AlRbSi (space group P-6m2)
functional: PET-OMAD-S (machine-learned potential)
cell volume V (3 atoms): 89.01 Å³

GaAlCu2S4 (space group I-4)
functional: PET-OMAD-S (machine-learned potential)
cell volume V: 290.5 Å³
number of atoms in the cell: 16

Co2VTiSb2 (space group P-4m2)
functional: r2SCAN+rVV10
cell volume V: 98.23 Å³
number of formula units Z: 1
volume per atom: 16.37 Å³

Ti3SiSe8 (space group C2/m)
functional: SevenNet-0 (machine-learned potential)
cell volume V (Z = 2): 523.2 Å³

Mg4PbSeTe4 (space group I4/mmm)
functional: r2SCAN
cell volume V: 540.4 Å³
number of formula units Z: 2

SnGa2Ba3O8 (space group P-3m1)
functional: r2SCAN
cell volume V (Z = 1): 216.2 Å³
volume per atom: 15.44 Å³

MoTa3 (space group P4/mmm)
functional: PET-OMAD-S (machine-learned potential)
cell volume V (Z = 1): 67.85 Å³
volume per atom: 16.96 Å³

AlGa3Se4 (space group C2)
functional: LDA
cell volume V: 365.0 Å³
number of formula units Z: 2